DFT results

monoclinic lithium boron nitride
functional: derived from r2SCAN and from the RPA on formation and cohesion (on PBE's orbitals)
RPA correction to the formation energy: 0.05 eV/atom